First-principles data

Zn2I3Br in Pmm2
functional: r²SCAN+rVV10
theoretical smallest direct gap including spin–orbit coupling (SOC): 2.45 eV